Simulation summary

formula	space group	method	result
HfPtS<sub>4</sub>	P2/m, #10	MACE-MPA-0+D3(BJ) (machine-learned potential)	cell volume (6 atoms) 119.6 Å³
Ba<sub>2</sub>SrTi<sub>3</sub>O<sub>9</sub>	Cmmm, #65	GGA-PBEsol	cell volume 371.1 Å³; number of atoms in the cell 30
LiFe<sub>3</sub>O<sub>6</sub>	R3, #146	r²SCAN	cell volume (hexagonal axes, 30 atoms) 285.0 Å³
K<sub>2</sub>SBrCl<sub>5</sub>	I4mm, #107	PBEsol+D3(BJ)	cell volume 432.5 Å³; number of atoms in the cell 18